Simulation summary

crystal, space group, case, theory, γ_surf [J/m^2]
TmAgTe₂, P3̄m1, (0001) face, r2SCAN, 0.37
Zr3Ge2, P4/mbm, (310) surface, r2SCAN, 1.94
AcPb3, Cmcm, (041) surface, r2SCAN, 0.51
Th₂AlH₄, I4/mcm, "(310) face, outermost layer H, subsurface Th", r2SCAN, 1.12